First-principles data

compound	space group	functional	result
A15 V3Sb	-	GAM	cell volume V 116.4 Å³; number of formula units Z 2
hafnium(IV) silicate (HfSiO4)	No. 186	HSE	cell volume V (Z = 2) 275.3 Å³
In6NAs5	P3m1	GFN1-xTB (tight binding)	cell volume V 309.2 Å³; number of atoms in the cell 12
CaNi2Ga	No. 194	MACE-MPA-0 (machine-learned potential)	cell volume V 146.7 Å³; number of formula units Z 2; volume per atom 18.34 Å³
InGa2AlP4	No. 160	GGA-PBEsol	cell volume V (hexagonal axes) 515.5 Å³; number of formula units Z 3
Ti6In2O	No. 225	MS1	cell volume V 582.0 Å³; number of atoms in the cell 36
iron(II) orthosilicate (Fe2SiO4)	No. 160	r²SCAN	cell volume V (hexagonal axes, Z = 6) 411.6 Å³
NaCa2N	R-3m	r2SCAN+rVV10	cell volume V (hexagonal axes, 12 atoms) 321.0 Å³
CSi3	P2/m	GFN1-xTB (tight binding)	cell volume V (Z = 2) 131.2 Å³
NdMo2SiN	No. 63	GGA-PBE	cell volume V (Z = 4) 328.4 Å³
Ag2Nb4O11	No. 8	r²SCAN	cell volume V (34 atoms) 448.5 Å³
In4AlN3Sb2	No. 44	HSE	cell volume V (20 atoms) 417.5 Å³
Al4P2AsSb	No. 156	PBEsol+D3	cell volume V 185.0 Å³; number of atoms in the cell 8
ZnHg3Se2Te2	No. 35	PET-OMAD-S (machine-learned potential)	cell volume V 477.9 Å³; number of formula units Z 2
Pb2SnNbO6	No. 160	SOGGA	cell volume V (hexagonal axes, Z = 3) 416.3 Å³; volume per atom 13.88 Å³
CsMnScSe3	No. 63	r2SCAN+rVV10	cell volume V (24 atoms) 671.3 Å³